Simulation summary

At the r2SCAN+rVV10 level, BrCl2IIn4 [P2/m] shows a ΔH_f of -0.7 eV atom⁻¹. According to r2SCAN+SOC, conduction-band electrons in In2O6SnZn [R3] has a S at carrier concentration 1e+18 cm⁻³ and T = 900 K of -437 μV/K, a S at carrier concentration 1e+19 cm⁻³ and T = 900 K of -244 μV/K and a S at carrier concentration 1e+20 cm⁻³ and T = 900 K of -90 μV/K. At the r2SCAN level, Al2CO [P-4m2] (T/K = 300) shows a grain-interior phonon thermal conductivity parallel to a at 100 nm grain size of 35 W/m-K, a lattice thermal conductivity along the b axis within a single 100 nm grain of 35 W/m-K and a lattice thermal conductivity κ_L of an individual 100 nm crystallite along the c axis of 24 W/m-K. According to HSE06, Al replacing Ti in bronze-phase O2Ti (4i Wyckoff site with reduced coordinates (0.19, 0, 0.78)) has a (-1/0) CTL above the VBM of 1.19 eV and a (-1/0) CTL below the CBM of 3.19 eV. According to r2SCAN, Rh5Ta3 [Cmmm] (under biaxial strain of +2.4% in the (010) plane) has a DOS within ~0.2 eV of E_F of 0.772 states/eV per atom and an average in-plane stress (tensile positive) of 8.060 GPa. According to r2SCAN, AsCsSiTe [P6_3mc] (temperature: 300) has a phonon thermal conductivity κ_ph in the direction where it is highest, from the Boltzmann equation with r2SCAN at room temperature of 1.84 W/m-K, an isotopically pure average lattice thermal conductivity at room temperature (r2SCAN, BTE) of 0.89 W/m-K, a relative weight of four-phonon processes in the scattering of heat-conducting phonons at room temperature (r2SCAN Boltzmann transport) of 11.0 %, a phonon mean free path at which the normalized cumulative κ_L reaches 0.5 (BTE with r2SCAN, T = 300 K) of 10.1 nm, a lattice thermal conductivity κ_a at room temperature from r2SCAN BTE calculations of 0.34 W/m-K and a b-axis lattice thermal conductivity at room temperature from the Boltzmann transport equation with r2SCAN of 0.34 W/m-K. According to PBEsol, CdInGaSe2Te2 [C2] (at 2 GPa) (remark: doubtful) has a static dielectric constant of 13. At the r2SCAN level, the (011) face of CuHfS3Tl [Cmcm] (terminated by Cu over S, from the bulk band edges) shows a surface electron affinity (EA) of 4.1 eV. At the PBEsol level, Co3NiSi4Zr2 [C222] shows a lowest q = 0 optical phonon frequency ν_opt (minus sign if imaginary) of 132.1 cm^-1. According to r2SCAN shifted to the HSE06 gap, Cs2O4PRb [Imm2] has a direct absorption edge (α = 1 μm⁻¹) of 5.65 eV, a calculated E_onset − E_g of 0.90 eV, a direct absorption edge (α = 10 μm⁻¹) of 6.85 eV, an α at 589 nm (direct transitions only) of 0.00 per μm and a photovoltaic efficiency limit of a 0.5 μm film from direct optical transitions of 0.0 %. At the r2SCAN level, MgNiZn2 [I4/mmm] shows a magnesium electric field gradient (V_zz) of 1.29 ×10²¹ V/m², a Mg quadrupolar asymmetry parameter η_Q of 0.00, an absolute value of eQV_zz/h at the magnesium nucleus of 6.21 MHz, a highest pure quadrupole resonance frequency of magnesium of 1.86 MHz, a nickel electric field gradient (V_zz) of -0.33 ×10²¹ V/m² and a Ni quadrupolar asymmetry parameter η_Q of 0.00. According to HSE06, AmN2Y [R-3m] has a calculated bandgap energy of 0.0 eV. According to r2SCAN+U, CrCuF6K [Pnma] has an E above hull of 0.0 meV/atom and a volumetric mass density of 3.69 g/cm3. According to r2SCAN+rVV10 shifted to the HSE06 gap, C20H28N6O6S2 [P-1] has a refractive index n at 16° from [010] (λ = 589 nm) of 1.60, a RI at 589 nm (vibration direction 41° from a) of 1.79 and a principal refractive index at 589 nm (axis inclined 25° to c) of 1.93. According to r2SCAN+U, FeMn7O48P12 [P1] has a manganese 3d density of states at the Fermi energy per eV per manganese atom of 0.11, an iron 3d density of states at the Fermi energy per eV per iron atom of 0.059, a phosphorus 3p density of states at the Fermi energy per eV per phosphorus atom of 0.004 and an oxygen 2p density of states at the Fermi energy per eV per oxygen atom of 0.44. At the r2SCAN level, B2NiRu2 [P4/mbm] shows a bulk modulus of 331 GPa.